Simulation summary

When negative charge carriers (e⁻) in rhombohedral YLaO₂ (space group R3̄m) is calculated with HSE06 + spin-orbit coupling, the Seebeck coefficient S at T = 600 K and doping concentration 1e+18 cm⁻³ is -20 uV/K, the Seebeck coefficient S at T = 600 K and doping concentration 1e+19 cm⁻³ is -22 uV/K, the Seebeck coefficient S at T = 600 K and doping concentration 1e+20 cm⁻³ is -38 uV/K and the Seebeck coefficient S at T = 600 K and doping concentration 1e+21 cm⁻³ is -68 uV/K.
We ran r2SCAN + spin-orbit coupling on electrons in LiY(CN2)2 (space group Pbcn) and found that its Seebeck coefficient S at T = 600 K and doping concentration 1e+18 cm⁻³ is -754 uV/K, its Seebeck coefficient S at T = 600 K and doping concentration 1e+19 cm⁻³ is -556 uV/K, its Seebeck coefficient S at T = 600 K and doping concentration 1e+20 cm⁻³ is -360 uV/K and its Seebeck coefficient S at T = 600 K and doping concentration 1e+21 cm⁻³ is -177 uV/K.